r2SCAN run on CrAu₂ [No. 12] finished: elastic stiffness C46 = -8.6 GPa
r2SCAN run on LaZn₂Al₆ [No. 123] finished: elastic stiffness C11 = 145 GPa, elastic stiffness C12 = 44.0 GPa, elastic stiffness C13 = 53.9 GPa, elastic stiffness C33 = 148 GPa, elastic stiffness C44 = 5.0 GPa, elastic stiffness C66 = 23.8 GPa
r2SCAN+U run on La₂ZnVO₆ [No. 14] finished: elastic stiffness C11 = 290 GPa, elastic stiffness C12 = 123 GPa, elastic stiffness C13 = 129 GPa, elastic stiffness C22 = 214 GPa, elastic stiffness C23 = 110 GPa, elastic stiffness C33 = 257 GPa
r2SCAN run on Ag₃Ga₂AlSe₆ [No. 82] finished: elastic stiffness C16 = 0.2 GPa
r2SCAN run on CuRuO(AsO₄) [No. 2] finished: elastic stiffness C24 = 17.4 GPa, elastic stiffness C25 = 2.2 GPa, elastic stiffness C26 = -32.6 GPa, elastic stiffness C34 = -14.5 GPa, elastic stiffness C35 = -3.0 GPa, elastic stiffness C36 = -17.9 GPa
r2SCAN run on ZrTc₂ [No. 194] finished: elastic stiffness C11 = 273 GPa, elastic stiffness C12 = 223 GPa, elastic stiffness C13 = 189 GPa, elastic stiffness C33 = 303 GPa, elastic stiffness C44 = 35.0 GPa
r2SCAN run on CaMgAu [No. 62] finished: elastic stiffness C44 = 31.8 GPa, elastic stiffness C55 = 20.6 GPa, elastic stiffness C66 = 29.4 GPa
r2SCAN run on Ca₄Pd₃Au [No. 123] finished: elastic stiffness C11 = 95.7 GPa, elastic stiffness C12 = 41.1 GPa, elastic stiffness C13 = 43.0 GPa, elastic stiffness C33 = 92.5 GPa, elastic stiffness C44 = 26.6 GPa, elastic stiffness C66 = 25.6 GPa
r2SCAN run on La3Mg4Ge4 [Immm] finished: elastic stiffness C11 = 125 GPa, elastic stiffness C12 = 48.9 GPa, elastic stiffness C13 = 25.0 GPa, elastic stiffness C22 = 90.0 GPa, elastic stiffness C23 = 30.4 GPa, elastic stiffness C33 = 131 GPa
r2SCAN run on SrBi6O4(PO4)4 [P-1] finished: elastic stiffness C24 = -1.6 GPa, elastic stiffness C25 = 4.7 GPa, elastic stiffness C26 = -4.5 GPa, elastic stiffness C34 = -0.5 GPa, elastic stiffness C35 = -2.9 GPa, elastic stiffness C36 = 7.3 GPa
r2SCAN run on BaLu₂O₄ [No. 63] finished: elastic stiffness C44 = 82.1 GPa, elastic stiffness C55 = 48.6 GPa, elastic stiffness C66 = 62.2 GPa
r2SCAN run on Ba₂Si₃O₈ [No. 14] finished: elastic stiffness C11 = 97.0 GPa, elastic stiffness C12 = 38.8 GPa, elastic stiffness C13 = 54.9 GPa, elastic stiffness C22 = 109 GPa, elastic stiffness C23 = 32.2 GPa, elastic stiffness C33 = 117 GPa
r2SCAN and PBEsol+U run on NiAsF [No. 4] finished: elastic stiffness C46 = -3.9 GPa
r2SCAN run on DyPt₂In [No. 194] finished: elastic stiffness C11 = 198 GPa, elastic stiffness C12 = 134 GPa, elastic stiffness C13 = 98.6 GPa, elastic stiffness C33 = 183 GPa, elastic stiffness C44 = 46.4 GPa
r2SCAN run on Sc₂HfPt₃ [No. 71] finished: elastic stiffness C11 = 195 GPa, elastic stiffness C12 = 134 GPa, elastic stiffness C13 = 111 GPa, elastic stiffness C22 = 219 GPa, elastic stiffness C23 = 132 GPa, elastic stiffness C33 = 224 GPa
r2SCAN+U run on Co₃O₅F [No. 10] finished: elastic stiffness C46 = 10.7 GPa
r2SCAN run on BeZnSn₂As₄ [No. 82] finished: elastic stiffness C16 = 0.1 GPa
r2SCAN run on GaPO₄ [No. 9] finished: elastic stiffness C46 = 1.5 GPa
r2SCAN run on La₄MnOS₆ [No. 186] finished: elastic stiffness C11 = 122 GPa, elastic stiffness C12 = 56.9 GPa, elastic stiffness C13 = 45.0 GPa, elastic stiffness C33 = 123 GPa, elastic stiffness C44 = 23.3 GPa
r2SCAN+U run on Cr₃BO₆ [No. 62] finished: elastic stiffness C11 = 349 GPa, elastic stiffness C12 = 135 GPa, elastic stiffness C13 = 146 GPa, elastic stiffness C22 = 367 GPa, elastic stiffness C23 = 159 GPa, elastic stiffness C33 = 380 GPa
r2SCAN+U run on quadruple perovskite CeCu₃Mn₄O₁₂ finished: elastic stiffness C11 = 309 GPa, elastic stiffness C12 = 165 GPa, elastic stiffness C44 = 99.3 GPa
r2SCAN run on Ca₂Pb [No. 62] finished: elastic stiffness C11 = 36.2 GPa, elastic stiffness C12 = 23.1 GPa, elastic stiffness C13 = 16.2 GPa, elastic stiffness C22 = 62.0 GPa, elastic stiffness C23 = 28.1 GPa, elastic stiffness C33 = 60.7 GPa
r2SCAN run on ScZrRu [No. 63] finished: elastic stiffness C11 = 227 GPa, elastic stiffness C12 = 83.8 GPa, elastic stiffness C13 = 52.3 GPa, elastic stiffness C22 = 187 GPa, elastic stiffness C23 = 77.3 GPa, elastic stiffness C33 = 179 GPa
r2SCAN run on ScHf2Co4Si4 [Immm] finished: elastic stiffness C11 = 290 GPa, elastic stiffness C12 = 125 GPa, elastic stiffness C13 = 98.3 GPa, elastic stiffness C22 = 322 GPa, elastic stiffness C23 = 81.7 GPa, elastic stiffness C33 = 367 GPa
r2SCAN run on Sc6BiP2S3 [C2/m] finished: elastic stiffness C11 = 181 GPa, elastic stiffness C12 = 40.8 GPa, elastic stiffness C13 = 43.6 GPa, elastic stiffness C22 = 167 GPa, elastic stiffness C23 = 64.3 GPa, elastic stiffness C33 = 161 GPa
r2SCAN run on Sc₈InS₄ [No. 87] finished: elastic stiffness C11 = 124 GPa, elastic stiffness C12 = 60.6 GPa, elastic stiffness C13 = 51.5 GPa, elastic stiffness C33 = 156 GPa, elastic stiffness C44 = 54.9 GPa, elastic stiffness C66 = 39.9 GPa
r2SCAN run on ZnMnCrS₄ [No. 74] finished: elastic stiffness C44 = 49.5 GPa, elastic stiffness C55 = 48.4 GPa, elastic stiffness C66 = 15.5 GPa
r2SCAN run on Sc₈PTe₃S₃ [No. 166] finished: elastic stiffness C11 = 138 GPa, elastic stiffness C12 = 40.6 GPa, elastic stiffness C13 = 47.7 GPa, elastic stiffness C33 = 129 GPa, elastic stiffness C44 = 54.7 GPa, elastic stiffness C14 = -15.6 GPa
r2SCAN+rVV10 run on Pb(SCN)₂ [No. 15] finished: elastic stiffness C44 = 17.7 GPa, elastic stiffness C55 = 13.2 GPa, elastic stiffness C66 = 26.2 GPa, elastic stiffness C15 = -8.7 GPa, elastic stiffness C25 = -7.8 GPa, elastic stiffness C35 = -7.2 GPa
r2SCAN run on Sn₈O₅(PO₄)₂ [No. 12] finished: elastic stiffness C44 = 23.0 GPa, elastic stiffness C55 = 35.1 GPa, elastic stiffness C66 = 29.7 GPa, elastic stiffness C15 = -0.3 GPa, elastic stiffness C25 = -0.9 GPa, elastic stiffness C35 = -12.1 GPa
r2SCAN+rVV10 run on Y₆Ge₂SiTe₃ [No. 12] finished: elastic stiffness C11 = 148 GPa, elastic stiffness C12 = 21.9 GPa, elastic stiffness C13 = 27.8 GPa, elastic stiffness C22 = 121 GPa, elastic stiffness C23 = 55.3 GPa, elastic stiffness C33 = 115 GPa
r2SCAN run on V₂FeRuSb₂ [No. 6] finished: elastic stiffness C11 = 182 GPa, elastic stiffness C12 = 82.4 GPa, elastic stiffness C13 = 86.9 GPa, elastic stiffness C22 = 181 GPa, elastic stiffness C23 = 86.6 GPa, elastic stiffness C33 = 178 GPa